DFT results

Formula & Symmetry & Method & Volume of the conventional unit cell [Å³] & Number of atoms in the cell \\
\hline
intermetallic IrPtAl2 & Fm-3m & DFT-r2SCAN & 223.2 & 16 \\